DFT results

Mn2Tb2BaO7 [C2/m] was studied in r2SCAN+U (remark: 4f moments left out), where its fractional change in magnetic moment per fractional change in volume equals 0.32. Within r²SCAN, CrZn2Al8 [C2/m] is found to have a m(Cr) of 2.80 μ_B. P-type conduction in ZrAsO4F [C2/m] was studied in r2SCAN + spin-orbit coupling (remark: The holes are so heavy that they may hop rather than move in bands, which the calculation assumes), where its thermopower at 600 K for a doping level of 1e+18 cm⁻³ equals 832 uV/K, its thermopower at 600 K for a doping level of 1e+19 cm⁻³ equals 633 uV/K, its thermopower at 600 K for a doping level of 1e+20 cm⁻³ equals 435 uV/K and its thermopower at 600 K for a doping level of 1e+21 cm⁻³ equals 234 uV/K. Within r²SCAN, the (01-12) surface of Cu2NiMn3O8 [R-3m] (ending in 2 O over NiMn) is found to have a vacuum work function of 5.26 eV. Within r²SCAN, the (11-20) surface of La2Ni16Ga [R3m] is found to have a surface energy of 1.84 J/m². Within r²SCAN, TiHfCa2As4 [P2/m] is found to have a ρλ product along the least favorable axis of 73.2 ×10⁻¹⁶ Ω m². the IrKF6(02-21) surface [R-3] (outermost layer F, subsurface half a plane of K and F, from the bulk band edges) was studied in r²SCAN, where its surface electron affinity (EA) equals 6.47 eV. Within HSE06, C11H14O3S2 [P2_1] is found to have a theoretical E_g of 4.24 eV. CaMg30FeO32 [P4/mmm] was studied in r2SCAN+U, where its m_e* equals 2.40 m₀. Ni2Co [Cmcm] was studied in r²SCAN, where its electric field gradient V_zz at Co equals -2.94 ×10²¹ V/m², its asymmetry parameter of the electric field gradient at Co equals 0.14, its magnitude of C_Q(Co) equals 29.9 MHz and its highest NQR transition frequency for Co equals 6.40 MHz. HgCdZn2Se4 [I-42m] was studied in PBEsol, where its m_h* (harmonic average over directions) equals 0.095 m₀, its Hill-averaged shear modulus G_H equals 20.46 GPa, its Hill Young's modulus E_H equals 54.97 GPa, its c11 equals 73.59 GPa and its c12 equals 49.39 GPa. Within HSE06 + spin-orbit coupling, electrons in SnS [P-1] is found to have a thermopower at 900 K for a doping level of 1e+18 cm⁻³ of -514 uV/K, a thermopower at 900 K for a doping level of 1e+19 cm⁻³ of -325 uV/K and a thermopower at 900 K for a doping level of 1e+20 cm⁻³ of -161 uV/K. Within PBE0, a phosphorus-on-silicon substitution neighboring a carbon-on-nitrogen substitution (P_Si–C_N) in β-Si3N4 [P6_3/m] (remark: some electrons of C_N–P_Si(-4) may be the host's own; C_N–P_Si(-4) may not be converged) is found to have an E(4−/2−) - E_VBM of 5.95 eV. The (10-1) surface of CaLuSi2 [P21/m] was studied in r²SCAN, where its surface energy equals 1.19 J/m². Sb3AsTe6 [P21/m] was studied in r2SCAN+rVV10, where its energy above the ground-state hull equals 42 meV per atom, its atomization energy per atom equals 2.70 eV/atom, its crystal density equals 5.96 g/cc and its formation energy E_f calculated with spin–orbit coupling (SOC) equals -0.049 eV/atom. Pu3NaRb4O12 [C2/m] was studied in r2SCAN+U, where its average Bader charge of Rb equals 0.86 e, its average Bader charge of Na equals 0.90 e, its average Bader charge of Pu equals 2.71 e and its average Bader charge of O equals -1.04 e. Within r²SCAN, Al3FeSc2 [R-3m] is found to have a colour parameter L* of 76, a CIELAB red-green coordinate a* of -2, a b* value of 2 and a colour coordinate C* (CIELAB) of 3. Within HSE06, a-SiO2–Y2O3 (74.2 mol% SiO2, 25.8 mol% Y2O3) (remark: a learned potential made the glass) is found to have a theoretical E_g including tail states of 5.866 eV. Within r²SCAN, the Pd17La2(10-10) surface [R-3m] is found to have a surface energy of 1.51 J/m². MnBa3Sb2O9 [P-3m1] (300 K) was studied in r2SCAN+U, where its median mean free path of heat-carrying phonons equals 31 nm, its thermal-conductivity-weighted median phonon group velocity equals 3.0 km s⁻¹ and its median heat-carrier lifetime equals 8.3 ps. P-type conduction in CuBS2 [P2_1] was studied in r2SCAN + spin-orbit coupling (remark: The undoped crystal's own electrons and holes change the coefficient by 10 μV/K or more up to 10¹⁸ per cm³ at 900 K, and the second set's often at heavier doping and lower temperature too. Those values hang on the gap, and on giving electrons and holes the same relaxation time. r2SCAN usually makes a gap too narrow. HSE06 gives these bands a gap of 1.96 eV), where its thermopower at 600 K for a doping level of 1e+18 cm⁻³ equals 769 uV/K, its thermopower at 600 K for a doping level of 1e+19 cm⁻³ equals 570 uV/K, its thermopower at 600 K for a doping level of 1e+20 cm⁻³ equals 374 uV/K and its thermopower at 600 K for a doping level of 1e+21 cm⁻³ equals 188 uV/K. Within HSE06, CrNaCs2As2 [Ibam] is found to have a theoretical energy gap for one spin direction of 2.26 eV. Within r²SCAN, WAlO4 [C2/m] is found to have an electron polaron level below the CBM of 1.05 eV and an electron self-trapping energy of 0.41 eV. Within r2SCAN+rVV10, Y4SnTe4 [C2/m] is found to have an elastic stiffness C44 of 24.8 GPa, an elastic stiffness C55 of 26.4 GPa, an elastic stiffness C66 of 38.3 GPa, an elastic stiffness C15 of -1.5 GPa, an elastic stiffness C25 of -6.2 GPa and an elastic stiffness C35 of 17.2 GPa. the GdRbTe4(101) surface [P4/nbm] (outermost layer Te, subsurface Te) was studied in r2SCAN+rVV10, where its surface energy equals 0.51 J/m². Within r2SCAN+U, the Mn5Mg4Te3O18(10-1) surface [C2/c] is found to have a surface ionization potential (IP) of 4.75 eV. the SnSc4N3(10-12) surface [P6_3/mmc] was studied in r²SCAN, where its surface energy equals 1.65 J/m². C11H14BrNO2 [P-1] was studied in r2SCAN+rVV10, where its energy offset between the first and second valence bands equals 0.00 eV. Within r²SCAN, AuAgPt2 [P2/m] is found to have a lowest ω_opt(Γ) (< 0 if imaginary) of 65.66 cm⁻¹. The 121Sb Mössbauer spectrum of Ca2IrSb2 [C2/m] was studied in r2SCAN+rVV10, where its mean isomer shift δ with respect to InSb equals 1.09 mm/s. Within r²SCAN, Ti4Ag2O9 [C2/m] is found to have a vibrational frequency with the highest IR intensity of 459 cm⁻¹, an IR intensity of the most intense mode of 5345 km/mol, a total IR intensity of 20763 km/mol and a highest longitudinal-optic (LO) polar mode frequency of 1001 cm⁻¹. GaPt3Ba2 [Pmm2] was studied in r²SCAN, where its reflectance (λ = 450 nm) equals 44 %, its reflectance (λ = 550 nm) equals 43 %, its reflectance (λ = 633 nm) equals 41 % and its reflectance (λ = 650 nm) equals 41 %.